DFT results

When InSiTe3 (C2/m) is calculated with r²SCAN+rVV10, the me* is 0.50 m₀.
When Y2MnS4 (Fd-3m) is calculated with r2SCAN, the me* is 0.56 m₀.
When Na3BiSe4 (I-42m) is calculated with TASK (remark: doubtful), the me* is 3.06 m₀.
When PbCd3Cl8 (R-3m) is calculated with r²SCAN+rVV10, the me* is 0.47 m₀.
We ran r²SCAN+rVV10 on Rb5KCl6 (C2/m, No. 12) and found that its me* is 0.44 m₀.
When ZnAlON (Pmc21, No. 26) is calculated with r2SCAN, the me* is 0.28 m₀.
We ran r2SCAN on Al2InGaNSb3 (Amm2, No. 38) (remark: doubtful: the gap is so narrow that the bands may be inverted) and found that its me* is 0.52 m₀.
We ran r²SCAN+U on Fe4Ti2O9 (P-1, No. 2) and found that its me* is 35.00 m₀.
We ran r²SCAN+U on CoTi(SO4)3 (Cc) and found that its me* is 5.50 m₀.
We ran PBEsol on LiCd2AlTe4 (I-42m) and found that its me* is 0.14 m₀.
We ran r2SCAN on CdSO4 (Cmcm) and found that its me* is 0.45 m₀.
We ran r2SCAN on PbCd3S2Se2 (R3m, No. 160) and found that its me* is 0.24 m₀.
We ran r2SCAN on CuPtO2 (Pmna, No. 53) and found that its me* is 1.50 m₀.
We ran r²SCAN+rVV10 on Cs3Pb2CdBr9 (P-3m1, No. 164) and found that its me* is 0.29 m₀.
We ran SOGGA on CaCd3ZnTe5 (R3m) and found that its me* is 0.10 m₀.
When MgBeZn2O4 (I-42m, No. 121) is calculated with PBEsol, the me* is 0.29 m₀.
We ran r²SCAN+D3(BJ) on C18H10S4 (P-1, No. 2) (external pressure of 4 GPa) and found that its me* is 0.73 m₀.
We ran r2SCAN on CaRu(PO4)2 (C2/m, No. 12) and found that its me* is 14.00 m₀.
When Ca3Al2TiSi3O13F2 (P-1, No. 2) is calculated with r2SCAN, the me* is 2.10 m₀.
We ran r²SCAN+U on NaUTiO5 (C2/c, No. 15) and found that its me* is 3.90 m₀.
When Gd2MgO2Se2 (P42/nmc, No. 137) is calculated with r2SCAN, the me* is 1.40 m₀.
We ran r²SCAN+rVV10 on SeBrCl3 (Cc, No. 9) and found that its me* is 1.20 m₀.
We ran PBEsol on Nb2Co2SiGe (P-4m2, No. 115) (ε_[001] = +2.4%, uniaxial) (remark: doubtful) and found that its me* is 0.20 m₀.
When ZnCN2 (I-42d) is calculated with r2SCAN, the me* is 0.78 m₀.